First-principles data

[GAM] BaO2 [Cmcm] (remark: doubtful: it relaxed to a cell whose proportions differ from the given one's by over 8%): min. optical phonon freq. at Γ (imag. as negative) = 92.95 cm^-1, average ε∞ = 3.007, long-wavelength index of refraction (isotropic average) = 1.734; vs measured: BaO2 (I4/mmm): refractive index = 1.775 (at 589 nm, middle principal value)
[DFT (r2SCAN)] monoclinic La2Mg3Zn2 [C2/m]: single-crystal elastic constant C11 = 59.4 GPa, single-crystal elastic constant C12 = 42.6 GPa, single-crystal elastic constant C13 = 25.6 GPa, single-crystal elastic constant C22 = 75.5 GPa, single-crystal elastic constant C23 = 19.3 GPa, single-crystal elastic constant C33 = 90.6 GPa
[DFT (LDA)] rhombohedral HgIn4Sb4S [R3m] (remark: doubtful: it includes the strain energy of another functional's geometry): formation energy = -0.11 eV atom⁻¹
[DFT (r2SCAN)] Pd8GaTe2 [Immm]: Pd–Ga nearest-neighbor distance = 2.52 Å, Pd–Te nearest-neighbor distance = 2.64 Å
[DFT (PBEsol)] Hg3SbI3 [Pm]: formation energy = -0.32 eV atom⁻¹
[r2SCAN+rVV10] triclinic C4H10DyN3O12 [P-1]: single-crystal elastic constant C24 = -0.2 GPa, single-crystal elastic constant C25 = -6.3 GPa, single-crystal elastic constant C26 = 0.8 GPa, single-crystal elastic constant C34 = -6.4 GPa, single-crystal elastic constant C35 = -4.8 GPa, single-crystal elastic constant C36 = 3.0 GPa
[r2SCAN+rVV10] monoclinic Fr2Cr3Se6 [C2/m]: magnitude of the spin contribution to the chromium magnetic moment in the presence of SOC = 2.91 μ_B, magnitude of the spin contribution to the selenium magnetic moment in the presence of SOC = 0.17 μ_B, total spin moment (SOC included) = 8.17 μB per formula unit
[hybrid DFT (HSE06)] orthorhombic Si2ON2 [Cmc21], Mo_Si: (+1/+2) double donor level above the valence band = 0.88 eV, (+1/+2) double donor level below the conduction band = 5.71 eV, (0/+1) donor level above the valence band = 2.32 eV, donor ionization energy (0/+1) = 4.26 eV, acceptor ionization energy (-1/0) = 4.82 eV, (-1/0) acceptor level below the conduction band = 1.77 eV
[DFT (r2SCAN)] tetragonal BaAc2BeS5 [I4/mcm]: ab-plane effective electron mass = 0.47 mₑ, electron mass parallel to the c-axis = 2.3 mₑ
[r2SCAN+rVV10] orthorhombic AlTaO4(010) deposited on orthorhombic BiTaO4(110): work of separation (WoS) = 1.80 J m⁻², shortest film–substrate distance = 1.78 Å, interfacial dipole = 0.235 eV
[hybrid DFT (HSE06)] monoclinic AlNi [C2/m]: density of states within about 0.2 eV of the Fermi energy = 0.267 states/eV per atom
[DFT (r2SCAN)] tetragonal EuAg2Si2 [I4/mmm], 151Eu Mössbauer effect: Eu isomer shift δ (vs. EuF3) = -9.1 mm/s, quadrupole coupling eQV_zz at the Eu site = 6.26 mm/s, EFG Vzz (Eu) = 4.98 ×10²¹ V/m², europium electric field gradient (EFG) asymmetry parameter = 0.10
[r2SCAN+U+rVV10] trigonal Ti3TeCl7 [P3m1]: saturation magnetisation μ_0M_s = 0.12 T
[DFT (r2SCAN)] tetragonal La2MgPt4Zn3 [P-4m2]: D(EF) = 0.41 per eV per atom
[r2SCAN with hybrid band edges] amorphous Al0.7Si0.3N1.1/4H-SiC gate stack (remark: a learned potential made the glass): valence-band offset ΔEv (barrier for holes) = 0.185 eV
[DFT (r2SCAN)] tetragonal Mg4Cu3Au [P4/mmm]: width of the energy range where the principal components of Re ε differ in sign = 0.00 eV, mean interband ε″ (800–2500 nm) = 23
[HSEsol] orthorhombic NbNiAl2 [Pmmn]: theoretical bandgap = 0.00 eV
[G₀W₀@r2SCAN (with r2SCAN's spin-orbit coupling added)] PbTa2O6 [P4/mmm]: theoretical smallest direct gap from G0W0 with spin-orbit coupling = 4.25 eV, theoretical Eg,dir − Eg (G0W0+SOC) = 0.53 eV
[r2SCAN+U+rVV10] trigonal RbPbMn2Cl8 [P-3]: EFG Vzz (Mn) = -2.35 ×10²¹ V/m², manganese electric field gradient (EFG) asymmetry parameter = 0.00, Mn quadrupolar coupling constant CQ (absolute value) = 18.8 MHz, position of the highest-frequency peak in the manganese NQR spectrum = 5.63 MHz
[r2SCAN+rVV10] hexagonal CdSe(11-20) deposited on tetragonal Ba4Sb2O(101): work of separation (WoS) = 0.92 J m⁻², shortest film–substrate distance = 2.17 Å, interfacial dipole = 2.44 eV
[DFT (r2SCAN)] Sm2BiO2 [I4/mmm]: unscreened Drude plasma frequency ħω_p = 4.55 eV, minimum unscreened plasma energy over polarizations = 0.23 eV, energy of the lowest plasmon mode = 2.22 eV, width of the transparency window above the plasmon = 0.43 eV, percentage of solar radiation absorbed by an opaque slab = 48 %, VLT (10 nm film) = 95 %
[DFT (r2SCAN)] orthorhombic CaZnHf2N4 [Cmcm]: electron effective mass along the a axis = 0.29 mₑ, conduction-band effective mass along b = 0.95 mₑ, electron mass parallel to the c-axis = 2.0 mₑ
[hybrid DFT (HSE06)] monoclinic Sr2Sn4Te5S [C2/m]: theoretical bandgap = 0.87 eV
[DFT (r2SCAN)] moskvinite-(Y) (KNa2YSi6O15), at 300 kelvin: frequency at 50% cumulative lattice thermal conductivity = 51 cm^-1, frequency at 90% cumulative lattice thermal conductivity = 198 cm^-1
[r2SCAN+rVV10] monoclinic Ni3Sn4(001) deposited on tetragonal AgGaTe2(103) (remark: this method failed a lab check: work of separation): work of separation (WoS) = 1.14 J m⁻²
[DFT (r2SCAN)] tetragonal V2CrIr9 [P4/mmm]: formation energy = -0.43 eV atom⁻¹
[DFT (r2SCAN)] orthorhombic Ag5Au2Ge [Pbam]: theoretical band gap with SOC = 0.00 eV
[r2SCAN+U] AgMn3O8 [C2/m]: average net Bader charge per Ag atom = 1.09 e, average net Bader charge per Mn atom = 2.02 e, average net Bader charge per O atom = -0.89 e
[hybrid DFT (HSE06)] monoclinic TiTa2S6 [C2/m]: theoretical bandgap = 0.00 eV
[DFT (r2SCAN)] orthorhombic AcAmZr2O7 [Imma]: Nv at 300 K = 5e+20 cm⁻³, VB1–VB2 splitting in the spin channel of the VBM = 0.09 eV, absolute VBM↑–VBM↓ separation = 2.02 eV
[DFT (PBEsol)] orthorhombic RuIr2Co [Pmmm], spin spiral, turn angle 120°: average nearest-neighbor distance = 2.601 Å
[r2SCAN+rVV10] tetragonal La4ScTe5 [I4/mmm]: partial DOS of La 5d states at EF per eV and La atom = 0.93, partial DOS of La 4f states at EF per eV and La atom = 0.21, partial DOS of Sc 3d states at EF per eV and Sc atom = 1.66, partial DOS of Te 5s states at EF per eV and Te atom = 0.006, partial DOS of Te 5p states at EF per eV and Te atom = 0.071